DFT results

At the r²SCAN+rVV10 level, ordered Mg0.25Hg0.75Se (I-42m, no. 121) shows an enthalpy of formation of -0.52 eV atom⁻¹.

According to PBEsol+D3(BJ), a sheet of SiS2 has an enthalpy of formation of -0.71 eV atom⁻¹.